Computed values

compound  symmetry  case  theory  result
C$_{11}$H$_{14}$N$_{2}$O$_{6}$S  P2$_{1}$  -  r2SCAN+rVV10 shifted to the HSE06 gap  refractive index at long wavelengths 1.67; electronic permittivity 2.78; refractive index at 589 nm 1.70; birefringence at long wavelengths 0.175; birefringence at 589 nm 0.203; Abbe number 29
SiC$_{6}$N$_{4}$H$_{8}$F$_{6}$  Cmmm  -  r2SCAN+rVV10  mean Bader charge (Si) 3.41 e; mean Bader charge (C) 0.34 e; mean Bader charge (N) -0.86 e; mean Bader charge (H) 0.40 e; mean Bader charge (F) -0.87 e
Ti$_{2}$Ir$_{2}$Co$_{2}$CdGa  P$\bar{4}$m2  in the unit cell of Ti$_{2}$Ir$_{2}$Co$_{2}$ZnGa  r2SCAN+rVV10  net magnetic moment 0.2 μB/atom
Y$_{4}$BSeS$_{2}$  I$\bar{4}$m2  -  r²SCAN  resistivity times mean free path along worst axis 35.0 ×10⁻¹⁶ Ω m²
Ta5Mo  C2/m  on the lattice of V5Mo  r²SCAN  lowest optical phonon at the zone centre (negative if imaginary) 140.7 cm⁻¹
AgInCr$_{4}$Te$_{8}$  F$\bar{4}$3m  -  r2SCAN with spin–orbit coupling  orbital moments (spins along a, Cr) 0.015 μB
SrMgV(PO$_{4}$)$_{2}$  P$\bar{1}$  absolute temperature 300 K  r2SCAN+U  cubic forces at classical thermal displacements percent of harmonic 13; four phonon percent of heat carrying phonons scattering 11; tunnelling percent of conductivity 15
Tl$_{2}$Pb$_{2}$Ge$_{2}$O$_{7}$  P$\bar{3}$m1  -  r²SCAN  electrons per atom (filled shells, Tl 6s) 1.8; band centre from the valence band top (filled shells, Tl 6s) -2.63 eV; electrons per atom (filled shells, Tl 6p) 0.6; band centre from the valence band top (filled shells, Tl 6p) -2.58 eV; electrons per atom (filled shells, Pb 6s) 1.6; band centre from the valence band top (filled shells, Pb 6s) -5.60 eV